Simulation summary

We ran r²SCAN+rVV10 on tetragonal Zr₂O₂SeS (P4/nmm, no. 129) and found that its conventional cell volume is 343.0 Å³ and its number of formula units Z is 4. When Cr₂CaO₄ spinel is calculated with r²SCAN+rVV10, the conventional cell volume is 648.5 Å³ and the number of formula units Z is 8.